Calculated properties

HfSiC2 in P-4m2, ε_[100] = -3%, uniaxial by PET-OMat-S+D3(BJ) (machine-learned potential) => strain energy per atom 10.15 meV/atom, uniaxial stress σ (positive in tension) -8.813 GPa
MgZnO2 in R-3m, under biaxial strain of -0.75% in the (11-20) plane by GGA-PBEsol => strain energy per atom 1.286 meV/atom, mean in-plane stress σ_∥ (positive = tensile) -2.627 GPa
silicon diselenide in P3121, under biaxial strain of -0.5% in the (0001) plane by GGA-PBEsol => strain energy per atom 0.400 meV/atom, mean in-plane stress σ_∥ (positive = tensile) -0.321 GPa
Li2TaNbO6 in C2, +1% uniaxial strain along [010] by MACE-MPA-0 (machine-learned potential) => strain energy per atom 0.609 meV/atom, uniaxial stress σ (positive in tension) 1.508 GPa
rock-salt titanium monocarbide, shear strain of +1.12% between the [110] and [001] directions by MEAM (force field) => strain energy per atom 0.546 meV/atom, shear stress 1.446 GPa
tetragonal yttrium dicarbide, ε_[001] = -2%, uniaxial by PET-OMat-S (machine-learned potential) => strain energy per atom 8.029 meV/atom, uniaxial stress σ (positive in tension) -9.840 GPa
delafossite copper gallium oxide, under biaxial strain of +2% in the (0001) plane by LDA => strain energy per atom 5.705 meV/atom
D022-TiGa3 in I4/mmm, +0.5% biaxial strain in the (001) plane by SevenNet-l3i5 (machine-learned potential) => strain energy per atom 0.477 meV/atom, mean in-plane stress σ_∥ (positive = tensile) 0.952 GPa
AlBPSb in P3m1, uniaxial strain ∥ [0001]: +2.4%, transverse dimensions constant by r²SCAN => strain energy per atom 7.759 meV/atom, uniaxial stress σ (positive in tension) 5.197 GPa
3R-calcium disilicide in R-3m, ε_[11-20] = +2.4%, uniaxial by PET-OMat-S (machine-learned potential) => strain energy per atom 4.441 meV/atom, uniaxial stress σ (positive in tension) 2.497 GPa
2H-SiC in P63mc, +1.6% biaxial strain in the (11-20) plane, other dimensions held by r2SCAN+D4 => strain energy per atom 9.336 meV/atom, mean in-plane stress σ_∥ (positive = tensile) 9.193 GPa
Zn2SSe in P-4m2, (001)-plane biaxial strain: -3%, cell clamped out of plane by GGA-PBE => strain energy per atom 17.97 meV/atom, mean in-plane stress σ_∥ (positive = tensile) -4.587 GPa
CsAu in Pm-3m, -1% biaxial strain in the (001) plane by PBEsol+D3(BJ) => strain energy per atom 0.411 meV/atom, mean in-plane stress σ_∥ (positive = tensile) -0.197 GPa
AuCu3-type YIn3 in Pm-3m, under biaxial strain of -1.5% in the (001) plane by PET-OMat-S (machine-learned potential) => strain energy per atom 2.033 meV/atom, mean in-plane stress σ_∥ (positive = tensile) -0.956 GPa
cadmium(II) chloride in R-3m, under biaxial strain of +1.2% in the (0001) plane by PBE+D3(BJ) => strain energy per atom 1.089 meV/atom, mean in-plane stress σ_∥ (positive = tensile) 0.763 GPa
Ruddlesden-Popper Ba2SnO4 in I4/mmm, +1.6% uniaxial strain along [001], other dimensions held by PET-OMat-S (machine-learned potential) => strain energy per atom 2.272 meV/atom, uniaxial stress σ (positive in tension) 2.548 GPa
MgZn4O5 in R-3m, under biaxial strain of -1% in the (0001) plane by MACE-MPA-0 (machine-learned potential) => strain energy per atom 2.111 meV/atom, mean in-plane stress σ_∥ (positive = tensile) -3.402 GPa
rock-salt zirconium mononitride, uniaxial strain ∥ [110]: +1.5%, transverse dimensions constant by PET-OMAD-S (machine-learned potential) => strain energy per atom 3.175 meV/atom, uniaxial stress σ (positive in tension) 5.683 GPa
RbScO2 in P63/mmc, (0001)-plane biaxial strain: -4.5%, cell clamped out of plane by PET-MAD-S 1.6 (machine-learned potential) => strain energy per atom 57.25 meV/atom, mean in-plane stress σ_∥ (positive = tensile) -15.36 GPa
c-boron arsenide, ε_[001] = +0.8%, uniaxial by GFN1-xTB (tight binding) => strain energy per atom 0.656 meV/atom, uniaxial stress σ (positive in tension) 1.986 GPa
Cd5S3Se2 in R3m, under biaxial strain of -1% in the (0001) plane by PET-OMAD-S+D3(BJ) (machine-learned potential) => strain energy per atom 1.474 meV/atom, mean in-plane stress σ_∥ (positive = tensile) -0.925 GPa
LiZnP in F-43m, -1% uniaxial strain along [001] by r2SCAN+D3(BJ) => strain energy per atom 0.727 meV/atom, uniaxial stress σ (positive in tension) -1.381 GPa
rock-salt tin antimonide, uniaxial strain ∥ [001]: +1%, transverse dimensions constant by MACE-MPA-0 (machine-learned potential) => strain energy per atom 1.053 meV/atom, uniaxial stress σ (positive in tension) 1.127 GPa
Be in P63/mmc, +2.4% uniaxial strain along [0001], other dimensions held by MACE-MPA-0 (machine-learned potential) => strain energy per atom 4.440 meV/atom, uniaxial stress σ (positive in tension) 7.244 GPa